Calculated properties

Calculations on Na₃NdEr₂Se₆ (sodium neodymium erbium selenide) (C2/m) with r²SCAN+rVV10 yield a conduction-band density-of-states effective mass of 1.3 m_e, a conduction band effective density of states N_c at 300 K of 3.7e+19 per cm³, a splitting between the lowest and second-lowest conduction bands of 0.36 eV, an effective mass of a hole (m*_h) of 0.81 m_e, a m_dh* of 1.5 m_e and a 300 K effective density of valence-band states N_V of 4.5e+19 per cm³.